crystal  space group  system  method  remark  result
Be2TeSe  Pna21  (110) surface  r2SCAN  -  surface energy 0.4 J/m²
TaMnCoAl  F-43m  -  r2SCAN  -  mean on site force constant (Ta) 284 N/m; mean on site force constant (Mn) 246 N/m; mean on site force constant (Co) 199 N/m; mean on site force constant (Al) 177 N/m
VNb2CN2  I4/mmm  -  PET-MAD-S 1.6 (machine-learned potential)  -  lowest optical phonon at the zone centre (negative if imaginary) 105.7 cm⁻¹
ScTi3V4W4B8C4  Amm2  partner: MgO(001)  r2SCAN  -  work of adhesion to MgO(001) by r2SCAN 2.43 J/m²
FeIr2Rh  Pmm2  (110) surface, 6.5 Å film  HSE06  not the ground state  density of states within about 0.2 eV of the Fermi level 0.588 states/eV per atom; spin polarisation near the Fermi level -4.73 %; largest spin moment on one atom 3.609 μB
chalcopyrite zinc tin nitride  I-42d  at 300 kelvin  r2SCAN  -  frequency below which heat is carried (50%) 71 cm-1; frequency below which heat is carried (90%) 168 cm-1
fluor-topaz (Al2SiO4F2)  -  -  r2SCAN  -  strongest infrared line 865 cm-1; strongest infrared line's intensity 798 km/mol; total infrared intensity 6080 km/mol; highest polar longitudinal frequency 1052 cm-1
CsLiMnCl6  P312  -  r2SCAN+U+rVV10  -  Curie temperature 6.9 K; mean field temperature 14 K; Curie Weiss temperature 14 K; magnon bandwidth 3.7 meV